First-principles data

compound  symmetry  method  mean phonon frequency (Tl) [cm-1]  mean phonon frequency (Cl) [cm-1]  mean phonon frequency (O) [cm-1]
TlClO4  Pnma  DFT-r2SCAN  41  634  462